First-principles data

According to PET-OMat-S (machine-learned potential), ScZnGa (P-62m) has a cell volume (Z = 3) of 159.7 Å³. According to r2SCAN, Hf2SiN4 (Pnma) has a cell volume of 303.5 Å³ and a number of formula units Z of 4. According to r²SCAN+D3(BJ), VTaCSe2 (P3m1) has a cell volume (5 atoms) of 79.87 Å³ and a volume per atom of 15.97 Å³. According to PET-MAD-S 1.6+D3(BJ) (machine-learned potential), CdSnAsSb (Cc) has a cell volume (Z = 4) of 494.6 Å³. According to r2SCAN, AgGaSi2As2P2 (C2) has a cell volume of 333.4 Å³, a number of atoms in the cell of 16 and a volume per atom of 20.84 Å³. At the r2SCAN level, Y3Au4Si4 (Immm) shows a cell volume of 432.5 Å³ and a number of atoms in the cell of 22. According to r2SCAN, Ag2CuP2O7 (C2/c) has a cell volume of 644.2 Å³, a number of atoms in the cell of 48 and a volume per atom of 13.42 Å³. At the r2SCAN level, Mg2Zn3S3Te2 (R3m) shows a cell volume (hexagonal axes) of 732.6 Å³ and a number of formula units Z of 3. According to r2SCAN, LaY35Mo6O72 (P1) has a cell volume (114 atoms) of 1544 Å³ and a volume per atom of 13.54 Å³. At the r²SCAN+rVV10 level, In31IrTe16Se32 (Cm) shows a cell volume of 5338 Å³ and a number of formula units Z of 2. At the MACE-MPA-0 (machine-learned potential) level, Cu2ZnGa2Se5 (Cm) shows a cell volume of 458.3 Å³, a number of formula units Z of 2 and a volume per atom of 22.92 Å³. At the PBEsol level, CrRhPd6 (P4/mmm) (remark: not the ground state; doubtful) shows a cell volume (Z = 1) of 114.0 Å³ and a volume per atom of 14.25 Å³. According to r2SCAN, double perovskite Sr2CuIrO6 has a cell volume of 245.2 Å³ and a number of formula units Z of 2. At the rVV10 level, V3S3SeTe2 (Cm) shows a cell volume (18 atoms) of 384.9 Å³. According to HISS, AlTlBiAsTe4 (P2/m) has a cell volume (8 atoms) of 244.4 Å³. According to PBEsol, VAu3 (P63/mmc) has a cell volume of 131.5 Å³ and a number of atoms in the cell of 8. According to r2SCAN, TaRuP (Pnma) has a cell volume of 167.4 Å³, a number of formula units Z of 4 and a volume per atom of 13.95 Å³. At the B3LYP level, zinc blende BeSe shows a cell volume (Z = 4) of 140.9 Å³. At the MACE-MPA-0 (machine-learned potential) level, GeZnSnO4 (Pmma) shows a cell volume (Z = 2) of 189.0 Å³. At the PBEsol level, CuBiO2 (P4mm) shows a cell volume (4 atoms) of 55.89 Å³ and a volume per atom of 13.97 Å³. At the r²SCAN+rVV10 level, Cu5GaO3S (I4/mmm) shows a cell volume of 506.0 Å³ and a number of formula units Z of 4. According to r2SCAN, SnSiO4 (I-4) has a cell volume of 214.5 Å³ and a number of atoms in the cell of 12. According to PBEsol, CsAgCl2 (P4/mmm) has a cell volume (Z = 1) of 124.6 Å³. According to r2SCAN, YCuMnGe2 (I-4m2) has a cell volume (Z = 2) of 174.4 Å³. At the HSE06 level, K2TlAs (Amm2) shows a cell volume (Z = 2) of 294.0 Å³ and a volume per atom of 36.75 Å³. At the r2SCAN level, Ba2Pd6P3 (P-62m) shows a cell volume (11 atoms) of 217.5 Å³ and a volume per atom of 19.77 Å³. At the HSE06 level, LaScInN3 (Imm2) shows a cell volume of 179.4 Å³ and a number of atoms in the cell of 12. At the rVV10 level, C3H3N7O3 (P-1) shows a cell volume of 342.5 Å³ and a number of atoms in the cell of 32. At the r²SCAN+rVV10 level, Cs5AsP4S12 (P42/m) shows a cell volume of 1304 Å³ and a number of atoms in the cell of 44. According to PET-OMAD-S+D3(BJ) (machine-learned potential), BeZn4SeTe4 (Imm2) has a cell volume of 492.4 Å³ and a number of atoms in the cell of 20. According to r2SCAN, SrMg2Pt2 (I4/mmm) has a cell volume of 215.8 Å³ and a number of formula units Z of 2. According to LDA, InSbNAs (R3m) has a cell volume (hexagonal axes, Z = 6) of 513.1 Å³.